orthorhombic BaCaZnBiAs in Cmc21 was studied in MACE-MPA-0+D3(BJ) (machine-learned potential) (remark: doubtful: the cell and its end members may not have kept one structure), where its mixing energy relative to BaCaZnBi2 and BaCaZnAs2 in the Cmc21 structure equals 36.03 meV/atom.